Calculated properties

Formula	Space group	System	Method	Remark	Result
HgBeS2	I-42d	Ni_Hg	r2SCAN with HSE06 band edges	further charges may be stable	charge-state transition level (0/1+) referenced to the VBM 0.25 eV; charge-state transition level (0/1+) under the CBM 2.25 eV; charge-state transition level (1-/0) referenced to the VBM 1.92 eV; charge-state transition level (1-/0) under the CBM 0.58 eV
KNaTe	Pnma	Ba_K	DD-RSH-CAM	further charges may be stable	charge-state transition level (0/1+) referenced to the VBM 3.74 eV; charge-state transition level (0/1+) under the CBM 0.06 eV
non-crystalline tantalum-oxygen (28.6 at.% Ta and 71.4 at.% O)	-	La_Ta, arithmetic mean over sites	r2SCAN meta-GGA	the same calculation in HSE06 failed its lab check; a learned potential made the glass	charge-state transition level (1-/0) referenced to the VBM 1.48 eV; charge-state transition level (2-/1-) referenced to the VBM 0.71 eV; charge-state transition level (2-/0) referenced to the VBM 1.10 eV
Li4SeO5	C2/c	Mg_Li, 8f (0.2, 0.34, 0.15)	r2SCAN with HSE06 band edges	-	charge-state transition level (0/1+) referenced to the VBM 3.44 eV; charge-state transition level (0/1+) under the CBM 1.37 eV; charge-state transition level (1-/0) referenced to the VBM 3.51 eV; charge-state transition level (1-/0) under the CBM 1.29 eV
diamond cubic Si	Fd-3m	B_Si–Fe_i complex	r2SCAN meta-GGA	-	charge-state transition level (0/1+) referenced to the VBM -0.12 eV
CaY2ZrO6	R3	Y_Zr	r2SCAN with HSE06 band edges	further charges may be stable	charge-state transition level (1-/0) referenced to the VBM 1.20 eV; charge-state transition level (1-/0) under the CBM 5.03 eV
Pb6B10O21	P-1	Tl on Pb's site, site 2i at 0.34 0.14 0.7	r2SCAN with HSE06 band edges	-	charge-state transition level (1-/1+) referenced to the VBM 1.25 eV; charge-state transition level (1-/1+) under the CBM 3.11 eV
Al2Se3	Cc	Be on Al's site, site 4a at 0.16 0.4 0.49	HSE06 hybrid DFT	further charges may be stable	charge-state transition level (1-/0) referenced to the VBM 0.48 eV; charge-state transition level (1-/0) under the CBM 2.41 eV
Mg2TeSe	Cm	Te_Se, crystallographic site 2a located at 0.93, 0, 0.29	r2SCAN+rVV10 with HSE06 band edges	-	charge-state transition level (0/1+) referenced to the VBM 0.01 eV; charge-state transition level (0/1+) under the CBM 3.00 eV
La3AlO6	Cmc21	La_i	DD-RSH-CAM	-	charge-state transition level (1-/0) referenced to the VBM 6.85 eV; charge-state transition level (1-/0) under the CBM 0.30 eV
CdP4	P21/c	Ge_P, Wyck. 4e, frac. coords [0.4, 0.6, 0.1]	HSE06 hybrid DFT	-	charge-state transition level (1-/0) referenced to the VBM 0.00 eV; charge-state transition level (1-/0) under the CBM 1.03 eV
Y3ScO6	Ia-3	Ni_Sc	HSE06 hybrid DFT	-	charge-state transition level (2-/1-) referenced to the VBM 4.68 eV; charge-state transition level (2-/1-) under the CBM 0.69 eV
m-ZrO2	-	Al_Zr–Ge_Zr complex	r2SCAN meta-GGA	-	charge-state transition level (1-/0) referenced to the VBM 0.39 eV; charge-state transition level (3-/1-) referenced to the VBM 3.13 eV
Hg2P2O7·2H2O	P-1	Ag_Hg, 2i site at (0.19, 0.23, 0.02)	r2SCAN with HSE06 band edges	-	charge-state transition level (0/1+) referenced to the VBM 0.69 eV; charge-state transition level (0/1+) under the CBM 3.08 eV; charge-state transition level (1-/0) referenced to the VBM 1.93 eV; charge-state transition level (1-/0) under the CBM 1.84 eV
ZnBe2Se3	Cc	V on Zn's site	r2SCAN with HSE06 band edges	-	charge-state transition level (0/1+) referenced to the VBM 1.40 eV; charge-state transition level (0/1+) under the CBM 2.14 eV; charge-state transition level (1-/0) referenced to the VBM 3.14 eV; charge-state transition level (1-/0) under the CBM 0.39 eV
β-RbSmMo2O8	-	Mo_Sm	r2SCAN with HSE06 band edges	4f levels left out	charge-state transition level (1-/0) referenced to the VBM 5.01 eV; charge-state transition level (1-/0) under the CBM 0.10 eV